{"formula": "Cs2ZrCl6", "sg": "P-3m1", "xc": "r2SCAN+rVV10", "volume of the conventional unit cell (9 atoms) [Å³]": 269.1}
{"formula": "LiCaH", "sg": "P4/nmm", "xc": "r2SCAN meta-GGA", "volume of the conventional unit cell (Z = 2) [Å³]": 126.2, "volume per atom [Å³]": 21.03}
{"formula": "RePS", "sg": "P21/c", "xc": "r2SCAN meta-GGA", "unit cell volume [Å³]": 183.1, "number of atoms in the cell": 12}
{"formula": "CsPd2In9", "sg": "P6/mmm", "xc": "r2SCAN+rVV10", "unit cell volume (12 atoms) [Å³]": 309.1, "volume per atom [Å³]": 25.76}
{"formula": "InCuNi2", "sg": "P4/mmm, tetragonal", "xc": "DFT (PBEsol)", "cell volume [Å³]": 51.03, "number of atoms in the cell": 4}
{"formula": "Li2KF3", "sg": "P-62m, hexagonal", "xc": "r2SCAN+rVV10", "unit cell volume [Å³]": 92.28, "number of atoms in the cell": 6}
{"formula": "SnAg2Te2S", "sg": "Cmc21, orthorhombic", "xc": "r2SCAN+rVV10", "cell volume V (24 atoms) [Å³]": 709.7, "volume per atom [Å³]": 29.57}
{"formula": "B1 CrN", "xc": "PET-OMat-S (machine-learned potential)", "remark": "not the ground state", "cell volume (Z = 4) [Å³]": 70.38}
{"formula": "Nb2Ti2CN3", "sg": "C2/m, monoclinic", "xc": "r2SCAN meta-GGA", "conventional cell volume [Å³]": 165.2, "number of formula units Z": 2}
{"formula": "BNbO4", "sg": "F-43m, cubic", "xc": "r2SCAN meta-GGA", "unit cell volume [Å³]": 438.5, "number of formula units Z": 4}
{"formula": "NiCrAs", "sg": "P-62m, hexagonal", "xc": "DFT (PBEsol)", "cell volume (9 atoms) [Å³]": 115.2, "volume per atom [Å³]": 12.80}
{"formula": "Ni2TiZrGe2", "sg": "R3m, rhombohedral", "xc": "r2SCAN meta-GGA", "cell volume (hexagonal axes) [Å³]": 284.1, "number of formula units Z": 3}